* BeCN2 [#119]: DFT-HSE06 theoretical minimum direct band gap 5.612 eV
* AsKNiO4 [#148]: r²SCAN+U C11 136 GPa, C12 53.3 GPa, C13 33.1 GPa, C33 117 GPa, C44 19.1 GPa, C14 2.1 GPa
* Au3GaPd4 [#139]: DFT-r2SCAN L* 82, CIELAB a* (+ red, − green) 1, colour coordinate b* 5, colour coordinate C* (CIELAB) 5
* K2O4U [#139], (001) facet, 6.6 Å film: HSEsol surface ionization potential (IP) 4.79 eV